First-principles data

Crystal; Space group; System; Theory; Remark; Result; measured
MnPd3Cu; C2/c; -; r2SCAN meta-GGA; -; "E above hull 31 meV per atom; E_coh 4.18 eV per atom; N(EF) 0.35 per eV per atom; Sommerfeld constant without mass enhancement 4.10 mJ/(mol K²); density 10.19 g cm⁻³"; -
BaRuGa2Al; P4/mmm; -; r2SCAN meta-GGA; -; "E above hull 124 meV per atom; E_coh 4.03 eV per atom; N(EF) 0.51 per eV per atom; Sommerfeld constant without mass enhancement 5.95 mJ/(mol K²); density 5.97 g cm⁻³"; -
Na4VSe4; P42/nmc; -; r2SCAN+rVV10; -; "E above hull 7 meV per atom; E_coh 3.40 eV per atom; N(EF) 0.10 per eV per atom; Sommerfeld constant without mass enhancement 2.07 mJ/(mol K²); density 3.40 g cm⁻³"; -
(110) Sc3Co2Pd surface; P4/mmm; 8.9 Å film; PBEsol+DMFT; -; electronic specific heat coefficient Cel/T 15.804 mJ/(mol K²); -
Ga2SiO4F2; Pnma; -; r2SCAN meta-GGA; -; "vib. entropy (50 K) 4.5 J/(mol K); vib. entropy (100 K) 26.1 J/(mol K); vib. entropy (200 K) 84.6 J/(mol K); vib. entropy (298 K) 139.5 J/(mol K); vib. entropy (600 K) 266.4 J/(mol K); vib. entropy (1000 K) 373.5 J/(mol K)"; -
SrPtP; P-6m2; -; r2SCAN meta-GGA; -; "E above hull 16 meV per atom; E_coh 4.87 eV per atom; N(EF) 0.39 per eV per atom; Sommerfeld constant without mass enhancement 2.73 mJ/(mol K²); density 7.89 g cm⁻³; SOC-corrected formation energy -1.226 eV per atom"; -
Y2Ga2Si; C2/m; -; r2SCAN meta-GGA; -; "E above hull 76 meV per atom; E_coh 4.47 eV per atom; N(EF) 0.47 per eV per atom; Sommerfeld constant without mass enhancement 5.55 mJ/(mol K²); density 5.38 g cm⁻³"; -
HfGe2TiO8; Cmmm; -; PET-OMAD-S (machine-learned potential); -; "frequency of the lowest Γ-point optical mode (negative values denote imaginary frequencies) 97.16 cm⁻¹; average linear thermal expansion coefficient at 300 K 4.908 ppm/K; heat-capacity-weighted average of the mode Grüneisen parameters at 300 K 1.084; heat capacity Cp at 300 K 222.6 J/(mol K); entropy S at T = 298.15 K 198.6 J/(mol K)"; -
Rb3CuHg2Cl9; P-3m1; -; r2SCAN+rVV10; -; "E above hull 39 meV per atom; E_coh 2.75 eV per atom; N(EF) 0.11 per eV per atom; Sommerfeld constant without mass enhancement 4.1 mJ/(mol K²); density 4.35 g cm⁻³; SOC-corrected formation energy -1.424 eV per atom"; -
CePr2SmN4; P2/m; -; r2SCAN meta-GGA; -; "E above hull 7 meV per atom; N(EF) 0.41 per eV per atom; Sommerfeld constant without mass enhancement 7.68 mJ/(mol K²); density 7.78 g cm⁻³"; -
TiAu5As; P4/mmm; -; PBEsol+DMFT; -; electronic specific heat coefficient Cel/T 18.445 mJ/(mol K²); -
Er5Si3; P63/mcm; -; r2SCAN meta-GGA; -; "E above hull 0.0 meV per atom; N(EF) 0.47 per eV per atom; Sommerfeld constant without mass enhancement 8.88 mJ/(mol K²); density 8.12 g cm⁻³"; density = 8.267 g/cm³ (X-ray)
Fe22ZnC6; Fm-3m; -; r2SCAN meta-GGA; -; "E above hull 103 meV per atom; E_coh 5.06 eV per atom; N(EF) 0.46 per eV per atom; Sommerfeld constant without mass enhancement 31.0 mJ/(mol K²); density 7.78 g cm⁻³"; -
Nb2Rh4Zn3; C2/m; -; r2SCAN meta-GGA; -; "E above hull 55 meV per atom; E_coh 4.84 eV per atom; N(EF) 0.38 per eV per atom; Sommerfeld constant without mass enhancement 8.19 mJ/(mol K²); density 10.11 g cm⁻³"; -
(110) HfTi2Zn3 surface; P4/mmm; 8.9 Å film; PBEsol+DMFT; -; electronic specific heat coefficient Cel/T 12.804 mJ/(mol K²); -
Ag3Ga8; Pm-3m; -; r2SCAN meta-GGA; -; "E above hull 90 meV per atom; E_coh 2.76 eV per atom; N(EF) 0.32 per eV per atom; Sommerfeld constant without mass enhancement 8.2 mJ/(mol K²); density 6.95 g cm⁻³"; -
KInP2O7 (potassium indium pyrophosphate); P21/c; -; r2SCAN meta-GGA; -; "vib. entropy (50 K) 21 J/(mol K); vib. entropy (100 K) 65 J/(mol K); vib. entropy (200 K) 146 J/(mol K); vib. entropy (298 K) 212 J/(mol K); vib. entropy (600 K) 362 J/(mol K); vib. entropy (1000 K) 490 J/(mol K)"; -
Co5GaB2; Immm; -; r2SCAN meta-GGA; -; "E above hull 76 meV per atom; E_coh 4.97 eV per atom; N(EF) 0.44 per eV per atom; Sommerfeld constant without mass enhancement 8.40 mJ/(mol K²); density 8.13 g cm⁻³"; -
Nb2MoTe4; P63/m; -; PET-MAD, harmonic, at constant volume, on a structure that the potential relaxed and DFT didn't; -; lattice specific heat Cv at 298 K (harmonic phonons, ML potential) 166.6 J/(mol K); -
Na3Fe(PO4)2; C2/c; -; r2SCAN+U; -; "molar heat capacity at constant volume at 50 K 38 J/(mol K); molar heat capacity at constant volume at 100 K 112 J/(mol K); molar heat capacity at constant volume at 200 K 199 J/(mol K); molar heat capacity at constant volume at 298 K 246 J/(mol K); molar heat capacity at constant volume at 600 K 309 J/(mol K); molar heat capacity at constant volume at 1000 K 333 J/(mol K)"; -
SrGaSn; P3m1; -; r2SCAN meta-GGA; -; "E above hull 32 meV per atom; E_coh 3.23 eV per atom; N(EF) 0.37 per eV per atom; Sommerfeld constant without mass enhancement 2.61 mJ/(mol K²); density 5.30 g cm⁻³; SOC-corrected formation energy -0.604 eV per atom"; -
WMn2Ge; P4/mmm; -; PBEsol+DMFT; -; electronic specific heat coefficient Cel/T 5.740 mJ/(mol K²); -
Sr23BeHf4O32; Cm; -; a learned potential, harmonic, at constant volume, without any electrons' part, on a structure that the potential relaxed and DFT didn't; -; lattice specific heat Cv at 298 K (harmonic phonons, ML potential) 1266 J/(mol K); -
Ag4Sb3Te8; C2/m; -; r2SCAN+rVV10; -; "E above hull 69 meV per atom; E_coh 2.77 eV per atom; N(EF) 0.40 per eV per atom; Sommerfeld constant without mass enhancement 14.2 mJ/(mol K²); density 7.12 g cm⁻³; SOC-corrected formation energy -0.027 eV per atom"; -
La2YPt2AgIn3; Amm2; -; r2SCAN meta-GGA; -; "E above hull 16 meV per atom; E_coh 4.63 eV per atom; N(EF) 0.47 per eV per atom; Sommerfeld constant without mass enhancement 9.99 mJ/(mol K²); density 9.39 g cm⁻³; SOC-corrected formation energy -0.907 eV per atom"; -
Mg2SiSe4; I-42m; -; r2SCAN+rVV10; -; "molar heat capacity at constant volume at 50 K 53.2 J/(mol K); molar heat capacity at constant volume at 100 K 97.3 J/(mol K); molar heat capacity at constant volume at 200 K 141.4 J/(mol K); molar heat capacity at constant volume at 298 K 157.5 J/(mol K); molar heat capacity at constant volume at 600 K 170.1 J/(mol K); molar heat capacity at constant volume at 1000 K 172.9 J/(mol K)"; -
NiAlAsSe; P3m1; -; PET-MAD, harmonic, on a structure that the potential relaxed and DFT didn't; -; "edge ratio ν_high/ν_low of the lowest-lying vibrational band gap predicted by an ML potential (1 for a gapless spectrum) 1; vibrational zero-point energy calculated with a machine learning force field 36.7 meV per atom; vibrational contribution to the entropy at T = 298 K (ML potential) 124.0 J/(mol K)"; -
orthorhombic distrontium germanide (Sr2Ge); Pnma; -; r2SCAN meta-GGA; -; "molar heat capacity at constant volume at 50 K 39.0 J/(mol K); molar heat capacity at constant volume at 100 K 61.8 J/(mol K); molar heat capacity at constant volume at 200 K 71.1 J/(mol K); molar heat capacity at constant volume at 298 K 73.2 J/(mol K); molar heat capacity at constant volume at 600 K 74.4 J/(mol K); molar heat capacity at constant volume at 1000 K 74.7 J/(mol K)"; -
Se62Te22Ge16 glass; -; -; r2SCAN+rVV10; a learned potential made the glass; "S_vib(300 K) 5.26 k_B per atom; ZPVE 24.7 meV per atom"; -
HfMo; Imma; -; r2SCAN meta-GGA; -; "E above hull 47 meV per atom; E_coh 6.07 eV per atom; N(EF) 0.83 per eV per atom; Sommerfeld constant without mass enhancement 3.94 mJ/(mol K²); density 12.37 g cm⁻³; SOC-corrected formation energy -0.083 eV per atom"; -
amorphous Si81H19 at 2.291 g/cm³; -; -; r2SCAN+rVV10; a learned potential made the glass; "S_vib(300 K) 2.15 k_B per atom; ZPVE 87.6 meV per atom"; -
InAlSb2; P-4m2; -; r2SCAN, harmonic, at constant volume; -; harmonic heat capacity CV at 298 K (r2SCAN) 94.0 J/(mol K); -